Calculated properties

r2SCAN predicts that Th2Al2B9 (No. 139) has a net moment of 0.00 μB per atom.
HSE06 gives sodium cyanide (NaCN) (No. 44) a net moment of 0.00 μB per atom.
r2SCAN predicts that LaLu3O6 (No. 26) has a net moment of 0.00 μB per atom.
HSEsol predicts that lead bromide (PbBr2) (No. 164) has a net moment of 0.00 μB per atom.